At the EAM (force field) level, MoPt2Cu in Cmmm, no. 65 shows a volume of the conventional unit cell of 114.6 Å³ and a number of atoms in the cell of 8.
According to r²SCAN+rVV10, CsHgBO3 in P-6, no. 174 has a volume of the conventional unit cell (Z = 1) of 115.1 Å³.
According to r²SCAN+rVV10, Na2LiTl3I6 in C2/m, no. 12 has a volume of the conventional unit cell of 866.2 Å³ and a number of atoms in the cell of 24.
At the PBE level, CrMnB in Ima2 shows a cell volume (12 atoms) of 108.7 Å³.
According to Stillinger-Weber (force field), ordered Cd0.2Zn0.8S in I-4m2, no. 119 has a unit-cell volume of 414.4 Å³ and a number of atoms in the cell of 20.
According to PBEsol, AuAg2S2 in I4/mmm, no. 139 has a cell volume of 197.9 Å³ and a number of formula units Z of 2.
According to HSE06, KCuS in Pnma, no. 62 has a cell volume (12 atoms) of 363.6 Å³.
At the r2SCAN level, Zr3NbN4 in R-3m, no. 166 shows a volume of the unit cell (hexagonal axes) of 280.8 Å³ and a number of formula units Z of 3.
At the r2SCAN level, Be7TlSn8As16 in I-4, no. 82 shows a volume of the unit cell (64 atoms) of 1482 Å³.
At the r2SCAN level, Hf3Si3N8 in R3, no. 146 shows a volume of the unit cell (hexagonal axes) of 487.2 Å³ and a number of formula units Z of 3.
At the MACE-MPA-0 (machine-learned potential) level, TiCu in P3m1, no. 156 shows a unit cell volume of 86.86 Å³, a number of formula units Z of 3 and a volume per atom of 14.48 Å³.
At the r²SCAN+rVV10 level, Cu3AlS4 in P3m1, no. 156 shows a cell volume of 139.0 Å³ and a number of atoms in the cell of 8.